Calculated properties

## LuPd3 (space group Pm-3m)
vdW-DF-cx results
cell volume (4 atoms): 65.24 Å³

## Zr2Si (space group I4/mcm, tetragonal)
r²SCAN results
unit cell volume: 232.8 Å³
number of atoms in the cell: 12

## UGeTe4 (space group Cmc21, orthorhombic)
r2SCAN+rVV10 results
unit cell volume (24 atoms): 776.2 Å³
volume per atom: 32.34 Å³

## K2Pd2NpSe4 (space group C2/m, monoclinic)
r2SCAN+rVV10 results
unit cell volume (Z = 2): 454.1 Å³

## RbNbO3 (space group P4mm, tetragonal)
GGA-PBEsol results
unit cell volume: 79.82 Å³
number of atoms in the cell: 5
volume per atom: 15.96 Å³

## CuGaSiO4 (space group Cc, monoclinic)
SevenNet-l3i5 (machine-learned potential) results
remark: doubtful: it relaxed to a cell whose proportions differ from the given one's by over 8%
cell volume V: 327.8 Å³
number of formula units Z: 4

## Co18Au20Ge3 (space group I4/mmm, tetragonal)
r²SCAN results
cell volume V: 1196 Å³
number of atoms in the cell: 82

## InSe2 (space group C2/m, monoclinic)
r2SCAN+rVV10 results
unit cell volume: 313.3 Å³
number of formula units Z: 4

## BaHfTa2O8 (space group P-3m1)
vdW-DF-C09 results
unit cell volume (Z = 1): 214.5 Å³
volume per atom: 17.87 Å³

## BN (space group Fmm2, orthorhombic)
r²SCAN results
cell volume V (8 atoms): 75.36 Å³

## LiBePO4 (space group I-4, tetragonal)
HSE results
unit cell volume: 137.5 Å³
number of atoms in the cell: 14

## Sc3FeCo2 (space group P4/mmm, tetragonal)
r²SCAN results
unit-cell volume (Z = 1): 96.84 Å³
volume per atom: 16.14 Å³

## HfTiVN3 (space group C2/c, monoclinic)
GGA-PBE results
unit-cell volume (24 atoms): 244.0 Å³

## Cs2SeF2Cl4 (space group I4/mmm, tetragonal)
PET-MAD-S 1.6 (machine-learned potential) results
unit cell volume (18 atoms): 515.8 Å³

## LaLuO3 (space group P21/m, monoclinic)
MACE-MPA-0+D3(BJ) (machine-learned potential) results
unit cell volume (10 atoms): 142.7 Å³

## AgCuGaF6 (space group C2/c)
r²SCAN results
volume of the conventional unit cell (36 atoms): 489.2 Å³

## TaVB2 (space group Pm, monoclinic)
GGA-PBEsol results
unit cell volume: 40.25 Å³
number of formula units Z: 1

## AlBP2 (space group P-6m2, hexagonal)
PBE+D3(BJ) results
unit cell volume: 78.15 Å³
number of atoms in the cell: 4

## ZrTiO4 (space group Cmmm, orthorhombic)
GGA-PBE results
unit cell volume (12 atoms): 142.2 Å³

## K2CdZnF6 (space group Fm-3m)
PET-MAD-S 1.6 (machine-learned potential) results
volume of the conventional unit cell: 595.4 Å³
number of formula units Z: 4

## CaHfO3 (space group Cmcm, orthorhombic)
HSE results
unit-cell volume: 249.8 Å³
number of atoms in the cell: 20

## zinc blende ZnS
GGA-PBE results
unit cell volume (Z = 4): 161.2 Å³

## GeSiO4 (space group C2221, orthorhombic)
rigid-ion Morse (force field) results
conventional cell volume: 886.6 Å³
number of formula units Z: 8

## Na2NiAlF7 (space group Imma, orthorhombic)
r2SCAN+U results
conventional cell volume (Z = 4): 516.6 Å³

## SiGe3 (space group P3m1)
GFN1-xTB (tight binding) results
unit cell volume (12 atoms): 284.8 Å³

## SrN2 (space group C2/c, monoclinic)
HSEsol results
unit-cell volume (Z = 4): 176.8 Å³
volume per atom: 14.73 Å³

## Rb4Pb3P4S15 (space group P1)
r²SCAN results
unit cell volume (26 atoms): 774.8 Å³
volume per atom: 29.80 Å³

## NdOSe (space group Cmce, orthorhombic)
r2SCAN+rVV10 results
volume of the conventional unit cell (Z = 8): 473.5 Å³

## Be2Ti2N3 (space group R-3m, rhombohedral)
r²SCAN results
cell volume V (hexagonal axes): 172.6 Å³
number of formula units Z: 3

## LiBaP (space group P-6m2, hexagonal)
HSE results
volume of the unit cell (3 atoms): 75.42 Å³
volume per atom: 25.14 Å³

## Na2LiSn3N3 (space group P31m, trigonal)
r2SCAN+rVV10 results
conventional cell volume: 151.0 Å³
number of formula units Z: 1
volume per atom: 16.78 Å³

## CoNiZnSn (space group P4mm)
GGA-PBE results
conventional cell volume: 55.56 Å³
number of formula units Z: 1